Formula; Symmetry; Functional; Remark; Result
La2CoAlO6; R-3; DFT (r2SCAN); -; "volume of the unit cell (hexagonal axes) 327.3 Å³; number of formula units Z 3"
gallium fluoride (GaF3); R-3c, #167; DFT-PBE; -; "unit cell volume (hexagonal axes) 299.6 Å³; number of atoms in the cell 24"
MnTlAl2; I4/mmm; DFT-PBEsol; not the ground state; volume of the conventional unit cell (Z = 2) 131.4 Å³
LaAcNiO4; I4mm, #107; DFT (r2SCAN); -; "unit cell volume (14 atoms) 195.9 Å³; volume per atom 13.99 Å³"
C15 LaPt2; Fd-3m, #227; revPBE+D3; -; "unit-cell volume 462.0 Å³; number of formula units Z 8; volume per atom 19.25 Å³"
ordered InP0.5As0.5; P3m1, #156; revPBE; -; "cell volume V 115.6 Å³; number of atoms in the cell 4"
HfNb; Cmmm, #65; DFT-PBE; -; "conventional cell volume (Z = 2) 79.77 Å³; volume per atom 19.94 Å³"
Ti3Mo2; R-3m, #166; HISS; -; "conventional cell volume (hexagonal axes) 241.8 Å³; number of formula units Z 3"
niobium monosulfide (NbS); I41md, #109; PET-MAD-S 1.6 (machine-learned potential); -; "unit cell volume 125.8 Å³; number of formula units Z 4"
Li2SeO; P-6m2, #187; SevenNet-0 (machine-learned potential); doubtful: it relaxed to a cell whose proportions differ from the given one's by over 8%; "unit cell volume 107.3 Å³; number of atoms in the cell 8"
Rb2CuMoCl6; P-3m1, #164; r2SCAN+U; -; "volume of the conventional unit cell 262.8 Å³; number of atoms in the cell 10; volume per atom 26.28 Å³"
K2RhF6; P-3m1; DFT (r2SCAN); -; "volume of the conventional unit cell 130.4 Å³; number of atoms in the cell 9; volume per atom 14.49 Å³"
ZrTi3Si8; Amm2; PET-MAD-S 1.6 (machine-learned potential); -; "unit cell volume 355.2 Å³; number of formula units Z 2; volume per atom 14.80 Å³"
lacunar spinel AlV4S8; F-43m, #216; RPBE; -; unit cell volume (Z = 4) 950.6 Å³
MnNi5; Cmmm, #65; DFT (r2SCAN); -; "volume of the conventional unit cell 131.5 Å³; number of atoms in the cell 12"
PbZnSeTe; R3m, #160; DFT (r2SCAN); -; volume of the unit cell (hexagonal axes, Z = 3) 352.3 Å³
BiSF; P3m1, #156; BLYP+D3; -; "unit cell volume 67.34 Å³; number of atoms in the cell 3"
ordered Cd0.5Zn0.5Te; R3m, #160; DFT-PBEsol; -; unit cell volume (hexagonal axes, 12 atoms) 369.0 Å³
TiO2-OI; Pbca; HSE06+D3; -; "unit cell volume 222.7 Å³; number of atoms in the cell 24"
MgSn4Se5; I4/m, #87; DFT (r2SCAN); -; "unit-cell volume 529.7 Å³; number of formula units Z 2"
Ti2TaW2Mo4; C2/m, #12; r2SCAN+SOC; -; "cell volume V 287.5 Å³; number of atoms in the cell 18"
TiSiC2; P3m1, #156; DFT-PBEsol; -; unit cell volume (4 atoms) 46.12 Å³
CaCuAl; Pnma, #62; DFT (r2SCAN); -; "volume of the conventional unit cell 236.5 Å³; number of atoms in the cell 12; volume per atom 19.71 Å³"
ScHf5; P-62m, #189; DFT-PBEsol; -; "cell volume (Z = 1) 130.0 Å³; volume per atom 21.67 Å³"